AlRe6Ti3 in Amm2; PBEsol; total magnetic moment: 0.00 μB per formula unit
GaCoIO6 in P-31c; r2SCAN; total magnetic moment: 0.00 μB per formula unit